Calculated properties

[r2SCAN] Ca₂FeGeO₆ [P2₁/c, No. 14]: largest site-resolved magnetic moment = 3.10 μB, magnetization = 0.00 T, lowest energy among non-FM spin configurations, referenced to FM = -18 meV per magnetic atom